DFT results

1. trigonal Al2InP3(11-20) [P3m1], t_film = 5.9 Å: HSEsol calculated lowest direct band-gap energy E_dir 1.263 eV